Simulation summary

Stillinger-Weber (force field) gives CdHg2Te3 (Imm2) a unit cell volume (12 atoms) of 405.5 Å³ and a volume per atom of 33.79 Å³.
PBEsol gives the indium gallium nitride InGaN2 (P3m1, trigonal) a unit cell volume of 53.69 Å³, a number of formula units Z of 1 and a volume per atom of 13.42 Å³.
r2SCAN predicts that Zr2CuZn (P4/mmm) has a unit cell volume of 71.28 Å³, a number of atoms in the cell of 4 and a volume per atom of 17.82 Å³.
SevenNet-l3i5 (machine-learned potential) predicts that ordered Sn0.5Ge0.25Si0.25 (P-4m2, tetragonal) has a unit cell volume of 112.1 Å³, a number of atoms in the cell of 4 and a volume per atom of 28.02 Å³.
EAM (force field) predicts that intermetallic PtCuNi (F-43m, cubic) has a unit cell volume (12 atoms) of 164.5 Å³.
r2SCAN predicts that intermetallic FeNi15Al4 (P4/mmm, tetragonal) has a unit cell volume of 218.8 Å³ and a number of atoms in the cell of 20.
r2SCAN gives the rubidium fluoride RbF (R3m, rhombohedral) a unit cell volume (hexagonal axes, 12 atoms) of 267.4 Å³.
optB86b-vdW predicts that TiSiN2O (Cc, monoclinic) has a unit cell volume (20 atoms) of 282.9 Å³ and a volume per atom of 14.14 Å³.